{"compound": "MgPtAl3", "space_group": "Pnma", "method": "r²SCAN", "bare plasma frequency ω_pl [eV]": 4.27, "Fermi velocity v_F (rms) [×10⁵ m/s]": 7.04, "ρλ [×10⁻¹⁶ Ω m²]": 20.6, "minimum plasma energy ħω_p [eV]": 3.26, "Drude plasma energy (maximum over directions) [eV]": 5.58, "ρλ product along the best axis [×10⁻¹⁶ Ω m²]": 12.6}
{"compound": "AcRuAsH", "space_group": "#129", "method": "r²SCAN", "bare plasma frequency ω_pl [eV]": 3.13, "Fermi velocity v_F (rms) [×10⁵ m/s]": 3.99, "ρλ [×10⁻¹⁶ Ω m²]": 20.8, "minimum plasma energy ħω_p [eV]": 3.05, "Drude plasma energy (maximum over directions) [eV]": 3.28, "ρλ product along the best axis [×10⁻¹⁶ Ω m²]": 20.6}
{"compound": "FePt", "space_group": "I41/amd", "method": "r²SCAN", "bare plasma frequency ω_pl [eV]": 5.79, "Fermi velocity v_F (rms) [×10⁵ m/s]": 4.85, "ρλ [×10⁻¹⁶ Ω m²]": 10.0, "minimum plasma energy ħω_p [eV]": 5.68, "Drude plasma energy (maximum over directions) [eV]": 5.99, "ρλ product along the best axis [×10⁻¹⁶ Ω m²]": 8.86}
{"compound": "Y4Au9Al13", "space_group": "#187", "method": "r²SCAN", "bare plasma frequency ω_pl [eV]": 3.75, "Fermi velocity v_F (rms) [×10⁵ m/s]": 5.32, "ρλ [×10⁻¹⁶ Ω m²]": 19.9, "minimum plasma energy ħω_p [eV]": 3.06, "Drude plasma energy (maximum over directions) [eV]": 4.84, "ρλ product along the best axis [×10⁻¹⁶ Ω m²]": 12.1}
{"compound": "MnCoRhAl", "space_group": "#216", "method": "r²SCAN", "bare plasma frequency ω_pl [eV]": 3.85, "Fermi velocity v_F (rms) [×10⁵ m/s]": 4.75, "ρλ [×10⁻¹⁶ Ω m²]": 16.0}
{"compound": "CoNi2Ir", "space_group": "#10", "method": "r²SCAN", "bare plasma frequency ω_pl [eV]": 6.13, "Fermi velocity v_F (rms) [×10⁵ m/s]": 4.22, "ρλ [×10⁻¹⁶ Ω m²]": 6.20, "minimum plasma energy ħω_p [eV]": 5.30, "Drude plasma energy (maximum over directions) [eV]": 7.11, "ρλ product along the best axis [×10⁻¹⁶ Ω m²]": 4.61}
{"compound": "MgZrZn3", "space_group": "#63", "method": "r²SCAN", "bare plasma frequency ω_pl [eV]": 3.62, "Fermi velocity v_F (rms) [×10⁵ m/s]": 4.31, "ρλ [×10⁻¹⁶ Ω m²]": 17.4, "minimum plasma energy ħω_p [eV]": 2.30, "Drude plasma energy (maximum over directions) [eV]": 4.73, "ρλ product along the best axis [×10⁻¹⁶ Ω m²]": 11.2}
{"compound": "Zr3RuGa3", "space_group": "C2/m", "method": "r²SCAN", "bare plasma frequency ω_pl [eV]": 2.58, "Fermi velocity v_F (rms) [×10⁵ m/s]": 2.68, "ρλ [×10⁻¹⁶ Ω m²]": 21.5, "minimum plasma energy ħω_p [eV]": 2.02, "Drude plasma energy (maximum over directions) [eV]": 3.10, "ρλ product along the best axis [×10⁻¹⁶ Ω m²]": 15.4}
{"compound": "SrLaPd5Ge2", "space_group": "#123", "method": "r²SCAN", "bare plasma frequency ω_pl [eV]": 4.58, "Fermi velocity v_F (rms) [×10⁵ m/s]": 4.94, "ρλ [×10⁻¹⁶ Ω m²]": 13.0, "minimum plasma energy ħω_p [eV]": 4.33, "Drude plasma energy (maximum over directions) [eV]": 4.70, "ρλ product along the best axis [×10⁻¹⁶ Ω m²]": 12.1}
{"compound": "BaSrNiZn", "space_group": "#160", "method": "r²SCAN+rVV10", "bare plasma frequency ω_pl [eV]": 2.57, "Fermi velocity v_F (rms) [×10⁵ m/s]": 4.03, "ρλ [×10⁻¹⁶ Ω m²]": 32.6, "minimum plasma energy ħω_p [eV]": 2.54, "Drude plasma energy (maximum over directions) [eV]": 2.62, "ρλ product along the best axis [×10⁻¹⁶ Ω m²]": 32.2}
{"compound": "NiRhAs", "space_group": "#62", "method": "r²SCAN", "bare plasma frequency ω_pl [eV]": 2.86, "Fermi velocity v_F (rms) [×10⁵ m/s]": 4.00, "ρλ [×10⁻¹⁶ Ω m²]": 25.5, "minimum plasma energy ħω_p [eV]": 2.69, "Drude plasma energy (maximum over directions) [eV]": 3.07, "ρλ product along the best axis [×10⁻¹⁶ Ω m²]": 20.8}
{"compound": "MgNbRuIr", "space_group": "#216", "method": "r²SCAN", "bare plasma frequency ω_pl [eV]": 1.12, "Fermi velocity v_F (rms) [×10⁵ m/s]": 5.78, "ρλ [×10⁻¹⁶ Ω m²]": 246}
{"compound": "Cu6Ga", "space_group": "#148", "method": "r²SCAN", "bare plasma frequency ω_pl [eV]": 8.00, "Fermi velocity v_F (rms) [×10⁵ m/s]": 9.75, "ρλ [×10⁻¹⁶ Ω m²]": 7.84, "minimum plasma energy ħω_p [eV]": 7.95, "Drude plasma energy (maximum over directions) [eV]": 8.08, "ρλ product along the best axis [×10⁻¹⁶ Ω m²]": 7.24}
{"compound": "Cu5GaP", "space_group": "#123", "method": "r²SCAN", "bare plasma frequency ω_pl [eV]": 6.46, "Fermi velocity v_F (rms) [×10⁵ m/s]": 8.36, "ρλ [×10⁻¹⁶ Ω m²]": 10.3, "minimum plasma energy ħω_p [eV]": 6.13, "Drude plasma energy (maximum over directions) [eV]": 6.61, "ρλ product along the best axis [×10⁻¹⁶ Ω m²]": 9.82}
{"compound": "Ti2CrRu", "space_group": "P4/mmm", "method": "r²SCAN", "bare plasma frequency ω_pl [eV]": 4.82, "Fermi velocity v_F (rms) [×10⁵ m/s]": 3.93, "ρλ [×10⁻¹⁶ Ω m²]": 9.68, "minimum plasma energy ħω_p [eV]": 4.34, "Drude plasma energy (maximum over directions) [eV]": 5.04, "ρλ product along the best axis [×10⁻¹⁶ Ω m²]": 8.63}
{"compound": "TaWMoCr", "space_group": "#216", "method": "r²SCAN", "bare plasma frequency ω_pl [eV]": 6.34, "Fermi velocity v_F (rms) [×10⁵ m/s]": 6.59, "ρλ [×10⁻¹⁶ Ω m²]": 8.56}
{"compound": "ThSb2 (thorium diantimonide)", "space_group": "#129", "method": "r²SCAN+rVV10", "bare plasma frequency ω_pl [eV]": 4.46, "Fermi velocity v_F (rms) [×10⁵ m/s]": 8.19, "ρλ [×10⁻¹⁶ Ω m²]": 22.5, "minimum plasma energy ħω_p [eV]": 2.75, "Drude plasma energy (maximum over directions) [eV]": 5.10, "ρλ product along the best axis [×10⁻¹⁶ Ω m²]": 18.0}
{"compound": "LaNiAl4Ge2", "space_group": "#166", "method": "r²SCAN", "bare plasma frequency ω_pl [eV]": 3.19, "Fermi velocity v_F (rms) [×10⁵ m/s]": 6.49, "ρλ [×10⁻¹⁶ Ω m²]": 33.3, "minimum plasma energy ħω_p [eV]": 2.37, "Drude plasma energy (maximum over directions) [eV]": 3.52, "ρλ product along the best axis [×10⁻¹⁶ Ω m²]": 27.0}
{"compound": "filled skutterudite BaRu4Sb12", "method": "r²SCAN", "bare plasma frequency ω_pl [eV]": 1.62, "Fermi velocity v_F (rms) [×10⁵ m/s]": 2.84, "ρλ [×10⁻¹⁶ Ω m²]": 59.1}
{"compound": "Y2MgRh4P3", "space_group": "#115", "method": "r²SCAN", "bare plasma frequency ω_pl [eV]": 3.18, "Fermi velocity v_F (rms) [×10⁵ m/s]": 4.18, "ρλ [×10⁻¹⁶ Ω m²]": 21.1, "minimum plasma energy ħω_p [eV]": 2.91, "Drude plasma energy (maximum over directions) [eV]": 3.31, "ρλ product along the best axis [×10⁻¹⁶ Ω m²]": 19.6}
{"compound": "Ba5Si3", "space_group": "#130", "method": "r²SCAN", "bare plasma frequency ω_pl [eV]": 1.27, "Fermi velocity v_F (rms) [×10⁵ m/s]": 2.50, "ρλ [×10⁻¹⁶ Ω m²]": 80.5, "minimum plasma energy ħω_p [eV]": 0.71, "Drude plasma energy (maximum over directions) [eV]": 1.47, "ρλ product along the best axis [×10⁻¹⁶ Ω m²]": 60.4}
{"compound": "La5Zn4Ge", "space_group": "#123", "method": "r²SCAN", "bare plasma frequency ω_pl [eV]": 2.75, "Fermi velocity v_F (rms) [×10⁵ m/s]": 2.86, "ρλ [×10⁻¹⁶ Ω m²]": 22.3, "minimum plasma energy ħω_p [eV]": 1.95, "Drude plasma energy (maximum over directions) [eV]": 3.07, "ρλ product along the best axis [×10⁻¹⁶ Ω m²]": 18.6}
{"compound": "Ca4Pd3Ag2", "space_group": "#12", "method": "r²SCAN", "bare plasma frequency ω_pl [eV]": 4.08, "Fermi velocity v_F (rms) [×10⁵ m/s]": 6.10, "ρλ [×10⁻¹⁶ Ω m²]": 19.6, "minimum plasma energy ħω_p [eV]": 3.72, "Drude plasma energy (maximum over directions) [eV]": 4.42, "ρλ product along the best axis [×10⁻¹⁶ Ω m²]": 17.3}
{"compound": "o-MoRuP", "method": "r²SCAN", "bare plasma frequency ω_pl [eV]": 2.16, "Fermi velocity v_F (rms) [×10⁵ m/s]": 2.48, "ρλ [×10⁻¹⁶ Ω m²]": 29.0, "minimum plasma energy ħω_p [eV]": 1.93, "Drude plasma energy (maximum over directions) [eV]": 2.38, "ρλ product along the best axis [×10⁻¹⁶ Ω m²]": 21.4}
{"compound": "Y2NiAu3Al4", "space_group": "#115", "method": "r²SCAN", "bare plasma frequency ω_pl [eV]": 5.03, "Fermi velocity v_F (rms) [×10⁵ m/s]": 6.12, "ρλ [×10⁻¹⁶ Ω m²]": 12.3, "minimum plasma energy ħω_p [eV]": 4.07, "Drude plasma energy (maximum over directions) [eV]": 5.45, "ρλ product along the best axis [×10⁻¹⁶ Ω m²]": 10.3}
{"compound": "LaCoSn2Bi", "space_group": "#123", "method": "r²SCAN+rVV10", "bare plasma frequency ω_pl [eV]": 3.89, "Fermi velocity v_F (rms) [×10⁵ m/s]": 5.07, "ρλ [×10⁻¹⁶ Ω m²]": 17.4, "minimum plasma energy ħω_p [eV]": 3.88, "Drude plasma energy (maximum over directions) [eV]": 3.90, "ρλ product along the best axis [×10⁻¹⁶ Ω m²]": 17.4}
{"compound": "Ba2NiAgN", "space_group": "P4/mmm", "method": "r²SCAN", "bare plasma frequency ω_pl [eV]": 3.29, "Fermi velocity v_F (rms) [×10⁵ m/s]": 4.85, "ρλ [×10⁻¹⁶ Ω m²]": 22.9, "minimum plasma energy ħω_p [eV]": 2.86, "Drude plasma energy (maximum over directions) [eV]": 4.02, "ρλ product along the best axis [×10⁻¹⁶ Ω m²]": 14.5}
{"compound": "Mg12In5Ga2", "space_group": "C2/m", "method": "r²SCAN", "bare plasma frequency ω_pl [eV]": 4.77, "Fermi velocity v_F (rms) [×10⁵ m/s]": 7.59, "ρλ [×10⁻¹⁶ Ω m²]": 17.8, "minimum plasma energy ħω_p [eV]": 4.29, "Drude plasma energy (maximum over directions) [eV]": 5.46, "ρλ product along the best axis [×10⁻¹⁶ Ω m²]": 14.5}
{"compound": "TaMo7", "space_group": "#47", "method": "r²SCAN", "bare plasma frequency ω_pl [eV]": 7.52, "Fermi velocity v_F (rms) [×10⁵ m/s]": 8.36, "ρλ [×10⁻¹⁶ Ω m²]": 7.67, "minimum plasma energy ħω_p [eV]": 7.32, "Drude plasma energy (maximum over directions) [eV]": 7.64, "ρλ product along the best axis [×10⁻¹⁶ Ω m²]": 7.43}
{"compound": "La2Ni2In", "space_group": "Cmmm", "method": "r²SCAN", "bare plasma frequency ω_pl [eV]": 3.75, "Fermi velocity v_F (rms) [×10⁵ m/s]": 4.42, "ρλ [×10⁻¹⁶ Ω m²]": 16.2, "minimum plasma energy ħω_p [eV]": 2.55, "Drude plasma energy (maximum over directions) [eV]": 4.60, "ρλ product along the best axis [×10⁻¹⁶ Ω m²]": 11.4}
{"compound": "Y6Al2C", "space_group": "Fm-3m", "method": "r²SCAN", "bare plasma frequency ω_pl [eV]": 2.37, "Fermi velocity v_F (rms) [×10⁵ m/s]": 2.61, "ρλ [×10⁻¹⁶ Ω m²]": 24.4}
{"compound": "Mg3Rh2Au", "space_group": "#65", "method": "r²SCAN", "bare plasma frequency ω_pl [eV]": 4.98, "Fermi velocity v_F (rms) [×10⁵ m/s]": 8.20, "ρλ [×10⁻¹⁶ Ω m²]": 17.3, "minimum plasma energy ħω_p [eV]": 4.00, "Drude plasma energy (maximum over directions) [eV]": 5.43, "ρλ product along the best axis [×10⁻¹⁶ Ω m²]": 15.0}